DFT results

When Cs2PtC2 (P-3m1) is calculated with HSE06, the highest principal lattice thermal conductivity at 300 K from the Peierls–Boltzmann equation with the HSE06 hybrid functional is 15.59 W m⁻¹ K⁻¹ and the increase in lattice thermal conductivity on isotopic purification at 300 K (HSE06) is 0.5 %.
We ran HSE06 on stannite Cu2HgGeTe4 (I-42m) (temperature: 300) (remark: k-mesh untested) and found that its highest principal lattice thermal conductivity at 300 K from the Peierls–Boltzmann equation with the HSE06 hybrid functional is 2.94 W m⁻¹ K⁻¹, its mean lattice contribution to the thermal conductivity at 300 K with all elements monoisotopic (Boltzmann equation, HSE06) is 2.75 W m⁻¹ K⁻¹, its a-axis lattice thermal conductivity at 300 K (BTE, HSE06) is 2.94 W m⁻¹ K⁻¹, its lattice thermal conductivity κ_b at 300 K from HSE06 BTE calculations is 2.94 W m⁻¹ K⁻¹ and its HSE06 lattice thermal conductivity κ_lat in the c direction at 300 K from the phonon Boltzmann equation is 2.30 W m⁻¹ K⁻¹.
We ran HSE06 on Cu3TaTe4 (P-43m) and found that its highest principal lattice thermal conductivity at 300 K from the Peierls–Boltzmann equation with the HSE06 hybrid functional is 4.01 W m⁻¹ K⁻¹.
When Ba2HfO4 (I4/mmm) is calculated with HSE06, the highest principal lattice thermal conductivity at 300 K from the Peierls–Boltzmann equation with the HSE06 hybrid functional is 4.13 W m⁻¹ K⁻¹ and the increase in lattice thermal conductivity on isotopic purification at 300 K (HSE06) is 0.17 %.
We ran HSE06 on MgTiSb2O8 (Immm) (temperature: 300, grain: 20) and found that its highest principal lattice thermal conductivity at 300 K from the Peierls–Boltzmann equation with the HSE06 hybrid functional is 26.63 W m⁻¹ K⁻¹, its mean lattice contribution to the thermal conductivity at 300 K with all elements monoisotopic (Boltzmann equation, HSE06) is 21.92 W m⁻¹ K⁻¹, its fraction of the scattering of heat-carrying phonons arising from four-phonon (4ph) processes in an HSE06 Boltzmann transport calculation at 300 K is 3.6 %, its phonon mean free path at which the normalized cumulative κ_L reaches 0.5 (BTE with HSE06, T = 300 K) is 80.8 nm, its a-axis lattice thermal conductivity at 300 K (BTE, HSE06) is 14.81 W m⁻¹ K⁻¹ and its lattice thermal conductivity κ_b at 300 K from HSE06 BTE calculations is 23.59 W m⁻¹ K⁻¹.
When KCoMn2O6 (P-31m) (temperature: 300) is calculated with HSE06 (remark: without scattering by spins), the highest principal lattice thermal conductivity at 300 K from the Peierls–Boltzmann equation with the HSE06 hybrid functional is 37.83 W m⁻¹ K⁻¹, the mean lattice contribution to the thermal conductivity at 300 K with all elements monoisotopic (Boltzmann equation, HSE06) is 25.97 W m⁻¹ K⁻¹, the a-axis lattice thermal conductivity at 300 K (BTE, HSE06) is 37.83 W m⁻¹ K⁻¹, the lattice thermal conductivity κ_b at 300 K from HSE06 BTE calculations is 37.83 W m⁻¹ K⁻¹ and the HSE06 lattice thermal conductivity κ_lat in the c direction at 300 K from the phonon Boltzmann equation is 1.99 W m⁻¹ K⁻¹.
When Na4Cu6O5 (P31c) (temperature: 300) is calculated with HSE06, the highest principal lattice thermal conductivity at 300 K from the Peierls–Boltzmann equation with the HSE06 hybrid functional is 1.00 W m⁻¹ K⁻¹, the mean lattice contribution to the thermal conductivity at 300 K with all elements monoisotopic (Boltzmann equation, HSE06) is 0.94 W m⁻¹ K⁻¹, the fraction of the scattering of heat-carrying phonons arising from four-phonon (4ph) processes in an HSE06 Boltzmann transport calculation at 300 K is 15.5 %, the phonon mean free path at which the normalized cumulative κ_L reaches 0.5 (BTE with HSE06, T = 300 K) is 11.8 nm, the a-axis lattice thermal conductivity at 300 K (BTE, HSE06) is 0.91 W m⁻¹ K⁻¹ and the lattice thermal conductivity κ_b at 300 K from HSE06 BTE calculations is 0.91 W m⁻¹ K⁻¹.